compound, space group, method, remark, result
gamma-TeO2, P212121, r²SCAN, -, stiffness matrix element C11 59.0 GPa; stiffness matrix element C12 6.6 GPa; stiffness matrix element C13 8.4 GPa; stiffness matrix element C22 56.3 GPa; stiffness matrix element C23 26.7 GPa; stiffness matrix element C33 51.1 GPa
amorphous lanthanum hafnium titanium oxide (La0.41Hf0.36Ti0.23O1.795), -, r²SCAN, a learned potential made the glass, static relative permittivity 21.106